Computed values

DFT-r2SCAN run on CrBeB (space group Pnma) finished: unit cell volume = 95.88 Å³, number of atoms in the cell = 12, volume per atom = 7.990 Å³
rev-vdW-DF2 run on ZrPt₂SSe₅ (space group P3m1) finished: unit cell volume = 196.2 Å³, number of formula units Z = 1
r²SCAN+rVV10 run on CaAlGe (space group P6̄m2) finished: unit cell volume = 135.7 Å³, number of atoms in the cell = 6
SevenNet-0+D3(BJ) (machine-learned potential) run on SrBi₂O₆ (space group P3̄1m) finished: unit cell volume (9 atoms) = 145.6 Å³, volume per atom = 16.18 Å³
DFT-PBEsol run on BaSr₃Zn₄In₄ (space group Pm) finished: unit cell volume (12 atoms) = 315.0 Å³, volume per atom = 26.25 Å³
DFT-r2SCAN run on ThGeO₄ (space group I4₁/a) finished: unit cell volume = 306.5 Å³, number of atoms in the cell = 24
DFT-r2SCAN run on HoAs₂O₄Cl (space group P4/mmm) finished: unit cell volume = 111.4 Å³, number of atoms in the cell = 8
PET-OMAD-S+D3(BJ) (machine-learned potential) run on BeCd3Se4 (space group P-43m) finished: unit cell volume (Z = 1) = 192.4 Å³